r²SCAN with HSE06 band edges run on Sn9TiO20 in C2/m, substitutional Cl on the O site (ClO), atomic position 4i: 0.06, 0, 0.25 (remark: further charges may be stable) finished: unpaired electron number in the q = +1 state = 0.00, unpaired electron number in the q = 0 state = 1
r²SCAN+rVV10 with HSE06 band edges run on SbPO4 (antimony(III) phosphate) in P2_1/m, substitutional S on the O site (SO), 2e site (0.39, 0.25, 0.55) (remark: further charges may be stable) finished: unpaired electron number in the q = +1 state = 1, unpaired electron number in the q = 0 state = 0.00
r²SCAN with HSE06 band edges run on Ti2Sr5N6 in C2/c, substitutional S on the N site (SN), 8f site at (0.21, 0.1, 0.43) (remark: further charges may be stable) finished: unpaired electron number in the q = +1 state = 0.00, unpaired electron number in the q = 0 state = 1
r²SCAN with HSE06 band edges run on monoclinic wolframite scandium niobate, missing Nb atom (VNb) (remark: further charges may be stable) finished: unpaired electron number in the q = 0 state = 1, unpaired electron number in the q = -1 state = 0.00, unpaired electron number in the q = -5 state = 0.00
r²SCAN with HSE06 band edges run on SnMgP2 in I-42d, Sn-on-P antisite (SnP) finished: unpaired electron number in the q = 0 state = 1, unpaired electron number in the q = -1 state = 0.00
r²SCAN+rVV10 with HSE06 band edges run on AgScP2Se6 in P-31c, P vacancy finished: unpaired electron number in the q = +1 state = 0.00, unpaired electron number in the q = 0 state = 1, unpaired electron number in the q = -1 state = 0.00
r²SCAN+rVV10 with HSE06 band edges run on Ca6Sb2AsP in P2_1/c, substitutional Li on the Ca site (LiCa), 4e site (0.37, 0.05, 0.25) (remark: further charges may be stable) finished: unpaired electron number in the q = 0 state = 1, unpaired electron number in the q = -1 state = 0.00
r²SCAN with HSE06 band edges run on orthorhombic calcium fluoride, substitutional Sc on the Ca site (ScCa) finished: unpaired electron number in the q = +1 state = 0.00, unpaired electron number in the q = 0 state = 1, unpaired electron number in the q = -1 state = 2, unpaired electron number in the q = -2 state = 1
r²SCAN+rVV10 with HSE06 band edges run on NbAgRb2S4 in Fddd, Nb-on-Ag antisite (NbAg) finished: unpaired electron number in the q = +1 state = 1, unpaired electron number in the q = 0 state = 0.00, unpaired electron number in the q = -1 state = 1
r²SCAN+rVV10 with HSE06 band edges run on Rb2TbScTe4 in P2/m, Zr on Sc's site finished: unpaired electron number in the q = +1 state = 0.00, unpaired electron number in the q = 0 state = 1, unpaired electron number in the q = -1 state = 2
r²SCAN with HSE06 band edges run on Ta2Sr4O9 in P6_3/m, Ta-on-Sr antisite (TaSr), Wyckoff 2b, (x, y, z) = (0, 0, 0) (remark: From another starting structure this defect rearranged the whole cell, so a lower form exists, its energies are upper limits, and its levels may be wrong) finished: unpaired electron number in the q = +3 state = 0.00, unpaired electron number in the q = +2 state = 1, unpaired electron number in the q = +1 state = 2, unpaired electron number in the q = 0 state = 3, unpaired electron number in the q = -1 state = 0.00, unpaired electron number in the q = -3 state = 2
r²SCAN with HSE06 band edges run on TaBa3NaO6 in R-3c, missing Ta atom (VTa) (remark: further charges may be stable) finished: unpaired electron number in the q = +2 state = 1, unpaired electron number in the q = +1 state = 0.00, unpaired electron number in the q = 0 state = 1, unpaired electron number in the q = -1 state = 0.00, unpaired electron number in the q = -3 state = 0.00, unpaired electron number in the q = -4 state = 1
r²SCAN+rVV10 with HSE06 band edges run on AcCl3 (actinium trichloride) in P6_3/m, Ac interstitial (Ac_i) finished: unpaired electron number in the q = +3 state = 0.00, unpaired electron number in the q = +2 state = 1, unpaired electron number in the q = +1 state = 2, unpaired electron number in the q = 0 state = 1, unpaired electron number in the q = -1 state = 0.00
r²SCAN with HSE06 band edges run on InAg2BSe4 in I-4, missing B atom (VB) (remark: further charges may be stable) finished: unpaired electron number in the q = +1 state = 0.00, unpaired electron number in the q = 0 state = 1, unpaired electron number in the q = -1 state = 2, unpaired electron number in the q = -2 state = 1, unpaired electron number in the q = -3 state = 0.00
r²SCAN with HSE06 band edges run on Cs2ZrF6 (cesium hexafluorozirconate) in P-3m1, substitutional Ba on the Cs site (BaCs) (remark: further charges may be stable) finished: unpaired electron number in the q = +1 state = 0.00, unpaired electron number in the q = 0 state = 1
r²SCAN with HSE06 band edges run on 3R-ScAgO2, substitutional N on the O site (NO) finished: unpaired electron number in the q = +1 state = 2, unpaired electron number in the q = 0 state = 1, unpaired electron number in the q = -1 state = 0.00